RbFeSBr2 in Pbcm by r²SCAN+rVV10 → unit-cell volume (20 atoms) 604.0 Å³
PNi2GaO6 in R3 by GGA-PBEsol → cell volume (hexagonal axes) 267.5 Å³, number of formula units Z 3
hafnium gallium carbide (Hf6Ga2C) in P4/mmm by HSE → unit cell volume (Z = 1) 169.1 Å³
thallium titanium oxide (Tl2TiO5) in Pnma by r²SCAN+U+rVV10 → cell volume V 425.0 Å³, number of formula units Z 4
thallium gallium selenide (TlGaSe2) in I4/mcm by r²SCAN → cell volume 427.2 Å³, number of atoms in the cell 16, volume per atom 26.70 Å³
Pb2SnSeTe2 in Cm by r²SCAN (remark: doubtful: the cells may differ in a second way, such as a distortion that only some of them made, so their differences needn't come from the stated change) → unit cell volume (12 atoms) 386.1 Å³, volume per atom 32.17 Å³
CsCl-type MnZn by RPBE → unit cell volume (Z = 1) 28.74 Å³
yttrium bismuth oxide (Y3BiO6) in Ia-3 by HSE → cell volume 1230 Å³, number of atoms in the cell 80
ZnBeSi2N4 in I-4 by r²SCAN → cell volume V 148.6 Å³, number of formula units Z 2
ZnIn2GeN4 in I-42m by r²SCAN → volume of the unit cell (16 atoms) 214.2 Å³
niobium rhenium silicide (NbRe2Si) in Fm-3m by r²SCAN → unit cell volume (16 atoms) 235.4 Å³
SrSiF6 in R-3 by GGA-PBEsol → unit cell volume (hexagonal axes, 24 atoms) 411.3 Å³
LaPtGa2 in Cmcm by r²SCAN → volume of the unit cell (16 atoms) 330.4 Å³, volume per atom 20.65 Å³
Hf2O in Pnnm by optB86b-vdW → conventional cell volume 90.56 Å³, number of atoms in the cell 6
PbHg3SeTe3 in P4/mmm by GGA-PBEsol → unit cell volume 220.7 Å³, number of formula units Z 1
strontium silver iodide (SrAgI6) in P-1 by DFT-LDA (remark: doubtful: it relaxed to a cell whose proportions differ from the given one's by over 8%) → conventional cell volume (8 atoms) 296.1 Å³
SnGeC4 in Cm by GGA-PBEsol → unit cell volume 142.3 Å³, number of formula units Z 2
K2FeIO6 in P-3m1 by r²SCAN → unit cell volume 163.9 Å³, number of formula units Z 1
TaC in F-43m by r²SCAN+D3(BJ)-ATM → unit-cell volume 110.8 Å³, number of atoms in the cell 8
Ti-Pd-In compound Ti6PdIn in Pm-3 by GGA-PBEsol → unit cell volume 131.3 Å³, number of atoms in the cell 8
HfZr3InBi in Amm2 by r²SCAN → volume of the conventional unit cell 273.9 Å³, number of formula units Z 2, volume per atom 22.83 Å³
Ti-Ru-Al compound Ti4Ru5Al in P4/mmm by r²SCAN → unit cell volume (10 atoms) 142.0 Å³, volume per atom 14.20 Å³
SrCa(BH4)3F in C2221 by r²SCAN → cell volume 724.3 Å³, number of atoms in the cell 72
titanium aluminum silicide (Ti2AlSi) in P4/mmm by r²SCAN → conventional cell volume 59.92 Å³, number of formula units Z 1, volume per atom 14.98 Å³